First-principles data

## Ta4HfNb3C4 (space group P1)
SevenNet-l3i5 (machine-learned potential) results
cell volume (Z = 1): 173.0 Å³

## LiCa₄Ge₂Si (space group I4/mcm)
r²SCAN results
cell volume (32 atoms): 830.1 Å³
volume per atom: 25.94 Å³

## Ga-Al compound Ga₂Al (space group P4/mmm)
r²SCAN results
cell volume (Z = 1): 53.25 Å³
volume per atom: 17.75 Å³

## Al₂PAs (space group Cc)
GFN1-xTB (tight binding) results
cell volume: 686.2 Å³
number of formula units Z: 8

## Mg₂Ge₃O₈ (space group C2/m)
rigid-ion Morse (force field) results
cell volume: 274.4 Å³
number of atoms in the cell: 26
volume per atom: 10.55 Å³

## Co2Al2PbSi (space group Imma)
r²SCAN results
cell volume (Z = 4): 370.8 Å³
volume per atom: 15.45 Å³

## V-Pd compound VPd (space group Pnma)
r²SCAN results
cell volume: 223.1 Å³
number of atoms in the cell: 16

## Pt-Cu-Ni compound PtCu₄Ni₂ (space group P1̄)
r²SCAN results
cell volume: 82.27 Å³
number of formula units Z: 1
volume per atom: 11.75 Å³

## BaCo12B6 (space group R-3m)
r²SCAN results
cell volume (hexagonal axes): 583.7 Å³
number of atoms in the cell: 57

## Zr6Fe6Co16Al (space group Fm-3m)
r²SCAN results
cell volume (116 atoms): 1550 Å³

## potassium lanthanum zirconium oxide (KLaZr₂O₆) (space group Imm2)
GGA-PBE results
cell volume (20 atoms): 284.1 Å³
volume per atom: 14.20 Å³

## tungsten vanadium boride (W₄VB₆) (space group Cmmm)
PET-MAD-S 1.6 (machine-learned potential) results
cell volume: 212.6 Å³
number of atoms in the cell: 22

## Mo-Cr-Zn compound MoCr₄Zn (space group F4̄3m)
HSE results
cell volume (Z = 4): 297.1 Å³

## BaRh6Si4 (space group P-6m2)
r2SCAN+SOC results
cell volume: 166.1 Å³
number of atoms in the cell: 11

## palladium silver copper oxide (PdAgCuO₄) (space group Imma)
r²SCAN results
cell volume: 331.4 Å³
number of atoms in the cell: 28
volume per atom: 11.84 Å³

## Ba2GaAl3Si4 (space group P-4m2)
r²SCAN results
cell volume: 229.3 Å³
number of formula units Z: 1
volume per atom: 22.93 Å³

## antifluorite sodium telluride
MS2 results
cell volume (Z = 4): 381.0 Å³
volume per atom: 31.75 Å³

## Nb₂CN (space group I4₁/amd)
r²SCAN results
cell volume (Z = 4): 176.5 Å³

## AgHg3Cd8Se12 (space group P1)
r2SCAN+rVV10 results
cell volume (Z = 1): 679.0 Å³
volume per atom: 28.29 Å³

## Zr3Te2 (space group I4/mmm)
vdW-DF-cx results
cell volume (Z = 2): 244.8 Å³
volume per atom: 24.48 Å³

## L12 FePd3 (space group Pm-3m)
LAK results
cell volume: 61.87 Å³
number of formula units Z: 1

## C₁₁H₉AuCl₃N (space group P1̄)
r2SCAN+rVV10 results
cell volume (Z = 2): 611.0 Å³

## Ni-Cu-In compound Ni₂CuIn (space group P4/mmm)
SCAN results
cell volume: 50.87 Å³
number of atoms in the cell: 4

## copper germanide (Cu₈Ge) (space group I4/mmm)
r²SCAN results
cell volume (Z = 2): 213.1 Å³

## pyrite-type CdS₂
PET-OMAD-S (machine-learned potential) results
cell volume: 248.0 Å³
number of atoms in the cell: 12

## magnesium thorium bromide (MgThBr₆) (space group C2/m)
HSE06+D3(BJ) results
cell volume: 500.9 Å³
number of formula units Z: 2

## GeSc₄Te₇ (space group P3̄m1)
rev-vdW-DF2 results
cell volume (12 atoms): 350.1 Å³

## Zr-W-Mo compound ZrW₅Mo₆ (space group Immm)
r²SCAN results
cell volume: 386.9 Å³
number of formula units Z: 2

## Y-Ni-Ga-Bi compound YNi₃GaBi (space group P6̄m2)
SevenNet-l3i5 (machine-learned potential) results
cell volume (6 atoms): 103.7 Å³
volume per atom: 17.29 Å³

## ZrTa2Ir9 (space group P4/mmm)
r²SCAN results
cell volume (Z = 1): 180.4 Å³

## SrSbS2Cl (space group Pnma)
r²SCAN results
cell volume: 537.4 Å³
number of atoms in the cell: 20

## 2H-MoTe2 (space group P63/mmc)
r2SCAN+rVV10 results
cell volume (6 atoms): 157.9 Å³